Simulation summary

K4IO6 in R-3c; r2SCAN; N_5p(EF) of I in states/(eV·I atom) 0.001; N_2p(EF) of O in states/(eV·O atom) 0.94
AgInAlSe4 in I-4; r²SCAN+rVV10; N_4d(EF) of Ag in states/(eV·Ag atom) 0.80; N_5s(EF) of In in states/(eV·In atom) 0.010; N_5p(EF) of In in states/(eV·In atom) 0.10; N_3p(EF) of Al in states/(eV·Al atom) 0.045; N_4p(EF) of Se in states/(eV·Se atom) 1.27
CsCd13 in Fm-3c; r2SCAN; N_4d(EF) of Cd in states/(eV·Cd atom) 0.002
Sr2Mg6Zn3 in P-62m; r2SCAN; N_4d(EF) of Sr in states/(eV·Sr atom) 1.17; N_3d(EF) of Zn in states/(eV·Zn atom) 0.005
BaLaIr in R-3m; r²SCAN+rVV10; N_5d(EF) of Ba in states/(eV·Ba atom) 0.43; N_5d(EF) of La in states/(eV·La atom) 0.56; N_4f(EF) of La in states/(eV·La atom) 0.039; N_5d(EF) of Ir in states/(eV·Ir atom) 0.086
MgPtAuIn in F-43m; r2SCAN; N_5d(EF) of Pt in states/(eV·Pt atom) 0.24; N_5d(EF) of Au in states/(eV·Au atom) 0.067; N_5s(EF) of In in states/(eV·In atom) 0.10; N_5p(EF) of In in states/(eV·In atom) 0.39
Ag6Al5 in P-1; r2SCAN; N_4d(EF) of Ag in states/(eV·Ag atom) 0.057; N_3p(EF) of Al in states/(eV·Al atom) 0.28
PuPt in Cmcm; r2SCAN; N_6d(EF) of Pu in states/(eV·Pu atom) 0.58; N_5f(EF) of Pu in states/(eV·Pu atom) 0.76; N_5d(EF) of Pt in states/(eV·Pt atom) 0.15
K5Np2F12 in P-1; r²SCAN+U; N_6d(EF) of Np in states/(eV·Np atom) 0.042; N_5f(EF) of Np in states/(eV·Np atom) 4.06; N_2p(EF) of F in states/(eV·F atom) 0.042
Li2ScIrO6 in P21/c; r2SCAN; N_3d(EF) of Sc in states/(eV·Sc atom) 0.039; N_5d(EF) of Ir in states/(eV·Ir atom) 0.81; N_2p(EF) of O in states/(eV·O atom) 0.25
Ca2IrSn2 in C2/m; r2SCAN; N_3d(EF) of Ca in states/(eV·Ca atom) 0.34; N_5d(EF) of Ir in states/(eV·Ir atom) 0.59; N_5s(EF) of Sn in states/(eV·Sn atom) 0.030; N_5p(EF) of Sn in states/(eV·Sn atom) 0.53
Hf4IrCu in Cmmm; r2SCAN; N_5d(EF) of Hf in states/(eV·Hf atom) 0.42; N_5d(EF) of Ir in states/(eV·Ir atom) 0.31; N_3d(EF) of Cu in states/(eV·Cu atom) 0.071
MgCu6Al6 in Immm; r2SCAN; N_3d(EF) of Cu in states/(eV·Cu atom) 0.092; N_3p(EF) of Al in states/(eV·Al atom) 0.32
La2Al17 in R-3m; r2SCAN; N_5d(EF) of La in states/(eV·La atom) 0.83; N_4f(EF) of La in states/(eV·La atom) 0.15; N_3p(EF) of Al in states/(eV·Al atom) 0.29
Ba2CuAu6Ge in R-3m; r2SCAN; N_5d(EF) of Ba in states/(eV·Ba atom) 0.57; N_3d(EF) of Cu in states/(eV·Cu atom) 0.14; N_5d(EF) of Au in states/(eV·Au atom) 0.077; N_4s(EF) of Ge in states/(eV·Ge atom) 0.13; N_4p(EF) of Ge in states/(eV·Ge atom) 0.38
La4Co2Rh in I-42d; r2SCAN; N_5d(EF) of La in states/(eV·La atom) 0.72; N_4f(EF) of La in states/(eV·La atom) 0.075; N_3d(EF) of Co in states/(eV·Co atom) 0.60; N_4d(EF) of Rh in states/(eV·Rh atom) 0.24
Fe3Zn4 in I4/mmm; r2SCAN; N_3d(EF) of Fe in states/(eV·Fe atom) 0.43; N_3d(EF) of Zn in states/(eV·Zn atom) 0.007
FeCoIr6 in P4/mmm; r2SCAN; N_3d(EF) of Fe in states/(eV·Fe atom) 0.45; N_3d(EF) of Co in states/(eV·Co atom) 0.60; N_5d(EF) of Ir in states/(eV·Ir atom) 0.77
TaCr3Al2C2 in P3m1; r2SCAN; N_5d(EF) of Ta in states/(eV·Ta atom) 0.47; N_3d(EF) of Cr in states/(eV·Cr atom) 0.99; N_3p(EF) of Al in states/(eV·Al atom) 0.12; N_2p(EF) of C in states/(eV·C atom) 0.11
Ba2Cd3In in Cm; r2SCAN; N_5d(EF) of Ba in states/(eV·Ba atom) 0.81; N_4d(EF) of Cd in states/(eV·Cd atom) 0.006; N_5s(EF) of In in states/(eV·In atom) 0.032; N_5p(EF) of In in states/(eV·In atom) 0.84
ScNi4Cd in F-43m; r2SCAN; N_3d(EF) of Sc in states/(eV·Sc atom) 0.22; N_3d(EF) of Ni in states/(eV·Ni atom) 0.76; N_4d(EF) of Cd in states/(eV·Cd atom) 0.006
Zr3IrGa5 in P-62m; r2SCAN; N_4d(EF) of Zr in states/(eV·Zr atom) 0.69; N_5d(EF) of Ir in states/(eV·Ir atom) 0.22; N_4s(EF) of Ga in states/(eV·Ga atom) 0.009; N_4p(EF) of Ga in states/(eV·Ga atom) 0.099
Nb5Ir in Cmmm; r2SCAN; N_4d(EF) of Nb in states/(eV·Nb atom) 0.63; N_5d(EF) of Ir in states/(eV·Ir atom) 0.47
MoCr4Ga in F-43m; r2SCAN; N_4d(EF) of Mo in states/(eV·Mo atom) 0.35; N_3d(EF) of Cr in states/(eV·Cr atom) 0.67; N_4s(EF) of Ga in states/(eV·Ga atom) 0.016; N_4p(EF) of Ga in states/(eV·Ga atom) 0.088